Computed values

When ScAlO3 (Pbcn) is calculated with r²SCAN, from the elastic constants, the polycrystalline P-wave velocity VP is 8.46 km s⁻¹, the vt (polycrystal) is 4.47 km s⁻¹ and the θD from the elastic constants Cij is 646 K. As measured, ScAlO3 (Pnma) has a transverse speed of sound of 4.86 km/s (polycrystal, bulk density 4.15 g/cm3). As measured, ScAlO3 (perovskite, Pnma) has a longitudinal speed of sound of 10.08 km/s (isotropic aggregate value). We ran r²SCAN, from the elastic constants on SiTe2O8 (P-1) and found that its polycrystalline P-wave velocity VP is 6.73 km s⁻¹, its vt (polycrystal) is 4.29 km s⁻¹ and its θD from the elastic constants Cij is 592 K.